DFT results

trigonal Co₂Ni₂Cu (space group P3̄m1) | r²SCAN | slope of ln(magnetic moment) vs. ln(volume): 0.55 | hydrostatic bulk modulus: 207 GPa
tetragonal Y₄Ir₃Au (space group P4/mmm) | r²SCAN | net magnetic moment μ: 0.00 μ_B/atom
Sc5SiS4 (space group I4/m) | r²SCAN | total e–ph coupling constant: 0.36 | share of the total EPC constant due to the three lowest-frequency phonon branches: 13 % | superconducting critical temperature Tc: 0.18 K | Tc^aniso: 0.22 K | Tc^McMillan: 0.20 K | Tc (Allen-Dynes): 0.20 K
orthorhombic Ba₅SrTa₂N₆ (space group Amm2) | HSE | formation energy: -0.87 eV/atom